Simulation summary

With SOGGA, we obtain for Ga3In2P4Sb (R3m) ((0001) in-plane biaxial strain of +0.8%) a volume per atom of 23.9 Å^3/atom. In the lab, WO3 (monoclinic, P21/c) shows a band gap of 2.8 eV. In the lab, WO3 (phase not stated) shows a band gap of 2.8 eV (orthorhombic). Calculations on WO3 (P21/c) with HSE06 yield a calculated direct band gap of 2.91 eV, a bandgap calculated with spin–orbit coupling (SOC) of 2.81 eV and a calculated minimum direct band gap with spin-orbit coupling of 2.89 eV. Calculations on glaserite-type K3NaSe2O8 with r2SCAN shifted to the HSE06 gap yield a static index of refraction (electronic only) of 1.60, an optical dielectric constant of 2.57, a n at 589 nm of 1.62, a birefringence in the long-wavelength limit of 0.022, a birefringence at 589 nm of 0.023 and a constringence of 60. Calculations on hole carriers in SnSr6O8 (Fm-3m) with r2SCAN+SOC yield a thermoelectric power at 300 K and a carrier density of 1e+18 cm⁻³ of 722 μV/K, a thermoelectric power at 300 K and a carrier density of 1e+19 cm⁻³ of 524 μV/K, a thermoelectric power at 300 K and a carrier density of 1e+20 cm⁻³ of 326 μV/K and a thermoelectric power at 300 K and a carrier density of 1e+21 cm⁻³ of 133 μV/K. With r2SCAN+rVV10, we obtain for CaScSb (I4/mmm) a reflectivity for light of wavelength 450 nm of 40 %, a reflectivity for light of wavelength 550 nm of 32 %, a reflectivity for light of wavelength 633 nm of 26 % and a reflectivity for light of wavelength 650 nm of 25 %. With optB88-vdW, we obtain for As2SeTe2 (R-3m) a volume per atom of 28.1 Å^3/atom. Calculations on Al replacing Si (Al_{Si}) in HfRu2Si (Fm-3m) (under the most favorable growth conditions for the defect) with r2SCAN with HSE06 band edges (remark: Its formation energy is below zero at every Fermi level, so either the crystal takes up this defect in bulk, or a competing phase that would limit it isn't listed) yield a formation energy (charge 0, Fermi level at VBM) of -0.67 eV and a formation energy (charge -1, Fermi level at VBM) of -0.67 eV. With r2SCAN, we obtain for Zn6S5Se (R3m) a me* of 0.18 m₀. Calculations on monolayer HfSe2 on HfN(100) with r2SCAN+rVV10 yield an unrelaxed separation energy per unit area of 1.708 J/m2, an interfacial separation d_int of 2.755 Å, a work function Φ of the contact of 2.288 eV and a change in E_vac after adding the 2D layer of 2.432 eV. Calculations on Ni2CoTa (P4/mmm) with HSE12s yield a volume per atom of 11.6 Å^3/atom. With PBEsol, we obtain for Ti2PbBaO6 (Amm2) a lowest q = 0 optical phonon frequency ν_opt (minus sign if imaginary) of 35.03 cm⁻¹, an average high-frequency dielectric constant of 6.765 and an isotropically averaged refractive index n(λ → ∞) of 2.601. With r2SCAN, we obtain for Cr4SiSe8 (F-43m) an average on-site harmonic force constant for chromium of 165 N/m, an average on-site harmonic force constant for silicon of 182 N/m and an average on-site harmonic force constant for selenium of 127 N/m. Calculations on Zn3Be2Se5 (R3m) with HSE06 yield a calculated band gap of 3.05 eV. With r2SCAN with HSE06 band edges, we obtain for Ta3Sb on 4H-SiC(000-1) (remark: this method failed its lab check) a Schottky barrier height for electrons of 1.29 eV and a Schottky barrier height for holes of 1.85 eV. With mBEEF, we obtain for As substituting for S in MgCdSTe (I212121) (1 in 8) a total magnetic moment per cell of 1 μ_B and a largest atomic spin magnetic moment of 0.309 μ_B. With r2SCAN, we obtain for SrCuZn2 (R-3m) a calculated band gap of 0.00 eV.